- PdCu24Al7 in Imm2: DFT (r2SCAN) volume of the unit cell 773.8 Å³, number of atoms in the cell 64